Simulation summary

We ran DFT-r2SCAN on AgNpO2(SeO3) (space group P-1) and found that its electron effective mass me* at 2° from c is 5.9 m_e.

When NaBaZrF7 (space group #62) is calculated with DFT-r2SCAN, the electron m* (∥ b) is 6.3 m_e.